First-principles data

With DFT-r2SCAN, we obtain for RhMnGe (P63/mmc) a width of hyperbolic range of 0.00 eV and a mean interband ε2 from 800 to 2500 nm of 14.
With DFT-r2SCAN, we obtain for CaMg3Pd (Cmmm) a width of hyperbolic range of 0.00 eV and a mean interband ε2 from 800 to 2500 nm of 33.
With DFT-r2SCAN, we obtain for Zn17La2 (R-3m) a width of hyperbolic range of 0.00 eV and a mean interband ε2 from 800 to 2500 nm of 50.
With DFT-r2SCAN, we obtain for BiRh8La3 (R3m) a width of hyperbolic range of 0.00 eV and a mean interband ε2 from 800 to 2500 nm of 60.